When Al2SeSCl2 (space group Pm) is calculated with HSE06+D3, the cell volume is 152.0 Å³ and the number of formula units Z is 1.
We ran PBE on LaInSeTe (space group R3m) and found that its volume of the conventional unit cell (hexagonal axes) is 418.5 Å³ and its number of formula units Z is 3.
When CuAu2O4 (space group I4_1/a) is calculated with r2SCAN+U, the unit cell volume is 424.8 Å³ and the number of formula units Z is 4.
When ilmenite-type zinc metagermanate is calculated with r2SCAN, the unit-cell volume (hexagonal axes, 30 atoms) is 296.3 Å³.
When Sr2OsO5 (space group C2/c) is calculated with r2SCAN, the unit cell volume (32 atoms) is 461.1 Å³.
When AgCr(SO4)2 (space group C2/m) is calculated with r2SCAN+U, the volume of the unit cell is 299.0 Å³ and the number of formula units Z is 2.
When RbSnS2 (space group R-3m) is calculated with r2SCAN, the cell volume V (hexagonal axes, Z = 3) is 325.1 Å³.
When Mg3P2 (magnesium phosphide) (space group P-3m1) is calculated with PBEsol, the unit-cell volume (Z = 1) is 96.13 Å³ and the volume per atom is 19.23 Å³.
We ran r2SCAN on WFe4CoAl4 (space group P4/nmm) and found that its unit cell volume (Z = 2) is 234.0 Å³.
We ran r2SCAN on YTa3N6 (space group P21/m) and found that its conventional cell volume is 227.8 Å³, its number of atoms in the cell is 20 and its volume per atom is 11.39 Å³.
When InGa3BBi5 (space group R3m) is calculated with PET-OMat-S (machine-learned potential), the volume of the unit cell (hexagonal axes, 30 atoms) is 972.8 Å³ and the volume per atom is 32.43 Å³.
When Bi2CdGeO6 (space group P21/c) is calculated with r2SCAN, the cell volume is 604.4 Å³ and the number of formula units Z is 4.
We ran r2SCAN on Mg2Ge3O8 (space group C2/m) and found that its unit cell volume (Z = 2) is 268.8 Å³.
When Zn2YSi2 (space group P4/mmm) is calculated with optB88-vdW, the cell volume V (Z = 1) is 88.61 Å³.
We ran PBE+D3(BJ) on In2Al3PAs4 (space group Cm) and found that its cell volume V is 488.7 Å³ and its number of formula units Z is 2.
When AlGe2TaO6 (space group Fm-3m) is calculated with AM05, the unit cell volume is 448.6 Å³, the number of formula units Z is 4 and the volume per atom is 11.21 Å³.
We ran PBE on Al2AsP (space group R-3m) and found that its cell volume (hexagonal axes) is 209.6 Å³ and its number of formula units Z is 3.
When In3AlN3As (space group Pm) is calculated with r2SCAN, the volume of the conventional unit cell (8 atoms) is 135.3 Å³.
When Mg3ZnTe4 (space group P-43m) is calculated with BLYP, the cell volume is 278.1 Å³ and the number of formula units Z is 1.
When Cd2PI (space group P3m1) is calculated with PBEsol, the unit cell volume (Z = 1) is 123.8 Å³ and the volume per atom is 30.96 Å³.
We ran PBE+D2 on α-tin (space group Fd-3m) and found that its conventional cell volume is 273.9 Å³, its number of atoms in the cell is 8 and its volume per atom is 34.24 Å³.
When MgZnSe2 (space group R-3m) is calculated with PBEsol, the cell volume (hexagonal axes, 12 atoms) is 231.8 Å³.
When WS2 (tungsten disulfide) (space group P6_3/mmc) is calculated with rev-vdW-DF2, the cell volume V (6 atoms) is 108.6 Å³.
When ZrAuZn2 (space group P4/mmm) is calculated with PET-OMAD-S (machine-learned potential), the unit cell volume is 67.27 Å³ and the number of atoms in the cell is 4.
We ran r2SCAN on AuCu2GeTe4 (space group P1) and found that its unit cell volume is 438.7 Å³, its number of atoms in the cell is 16 and its volume per atom is 27.42 Å³.
When α′H-dicalcium silicate is calculated with r2SCAN0, the unit-cell volume (Z = 4) is 352.8 Å³ and the volume per atom is 12.60 Å³.
We ran PBEsol on IrCo7 (space group Fm-3m) and found that its cell volume (Z = 4) is 351.1 Å³.
We ran MACE-MPA-0 (machine-learned potential) on Zr3RhCu2Al3 (space group P-62m) and found that its unit cell volume (Z = 1) is 154.6 Å³ and its volume per atom is 17.17 Å³.
We ran PBE+U on Au2CoGaF7 (space group Imma) and found that its unit cell volume (Z = 4) is 623.9 Å³.
We ran r2SCAN on Sc6Sn2O (space group P-3m1) and found that its conventional cell volume is 179.2 Å³ and its number of atoms in the cell is 9.
We ran PBE+D3(BJ) on WMoS3Se (space group P3m1) and found that its unit cell volume is 107.3 Å³ and its number of formula units Z is 1.
We ran r2SCAN on La2AgAuO6 (space group C2/m) and found that its unit cell volume is 304.4 Å³ and its number of atoms in the cell is 20.